At the r2SCAN + spin-orbit coupling level, La2MnGe3 in Pmm2 shows a magneto-crystalline anisotropy energy density K_MCA of 0.13 MJ/m³, a magnetic anisotropy ΔE of 0.12 meV per magnetic atom, a magnetocrystalline anisotropy field μ₀H_A of 1.2 T, a dimensionless magnetic hardness (κ) of 1.45, a BH_max limit of 16 kJ/m³ and a spin magnetization μ₀M of 0.28 T. According to r2SCAN + spin-orbit coupling, V5ZnAl4 in No. 123 has a magneto-crystalline anisotropy energy density K_MCA of 0.26 MJ/m³ and a magnetic anisotropy ΔE of 0.047 meV per magnetic atom.